Simulation summary

[a learned potential] amorphous silicon aluminum oxynitride (Al/(Si+Al) = 0.31, N/(N+O) = 0.37): density = 2.742 g/cm3, number of atoms per unit volume = 81.971 atoms/nm³, mean cation coordination number = 4.076
[r2SCAN+rVV10] SnHgAg2Te3S (Cm, #8): density = 6.42 g/cm3, decomposition energy ΔE_d (compound minus competing phases) = 44 meV per atom, cohesive energy (E_coh) = 2.79 eV/atom
[r2SCAN+rVV10] amorphous silicon lanthanum oxynitride (La/(Si+La) = 0.22, N/(N+O) = 0.16) (remark: a learned potential made the glass): density = 3.51 g/cm3
[r2SCAN] LiSb3O8 (P21/c): density = 6.22 g/cm3, decomposition energy ΔE_d (compound minus competing phases) = 22 meV per atom, cohesive energy (E_coh) = 4.30 eV/atom
[r2SCAN] BiBaSb (P21/m, #11): density = 6.94 g/cm3, decomposition energy ΔE_d (compound minus competing phases) = -2 meV per atom, cohesive energy (E_coh) = 3.13 eV/atom, N(E_F) = 0.13 per eV per atom
[a learned potential] a-Si0.8Al0.2O1.9: density = 2.248 g/cm3, number of atoms per unit volume = 67.382 atoms/nm³, mean cation coordination number = 4.016
[r2SCAN] TaON (Pbca): density = 9.62 g/cm3, decomposition energy ΔE_d (compound minus competing phases) = 79 meV per atom, cohesive energy (E_coh) = 7.30 eV/atom
[r2SCAN] RuNpMgO6 (P-1, #2): density = 7.22 g/cm3, decomposition energy ΔE_d (compound minus competing phases) = 22 meV per atom, cohesive energy (E_coh) = 5.67 eV/atom
[r2SCAN+rVV10] amorphous Hf84Mg16 oxynitride with 21% N (remark: a learned potential made the glass): density = 8.95 g/cm3
[r2SCAN] PaB4 (P4/mbm): density = 9.02 g/cm3, decomposition energy ΔE_d (compound minus competing phases) = -150 meV per atom, cohesive energy (E_coh) = 6.87 eV/atom, N(E_F) = 0.47 per eV per atom
[r2SCAN+rVV10] spinel Rh2ZnO4: density = 7.26 g/cm3, decomposition energy ΔE_d (compound minus competing phases) = -28 meV per atom, cohesive energy (E_coh) = 4.71 eV/atom
[r2SCAN+rVV10] a-In0.37Sn0.36Zn0.27Ox (remark: a learned potential made the glass): density = 6.56 g/cm3